First-principles data

1. HfGeO4 (P-4m2): rev-vdW-DF2 unit-cell volume (6 atoms) 63.63 Å³
2. CaAgZnAl2 (Imm2): GGA-PBEsol cell volume V 195.5 Å³, number of formula units Z 2